Pd5Se (P-1)
functional: MS-B86bl
unit-cell volume (6 atoms): 90.76 Å³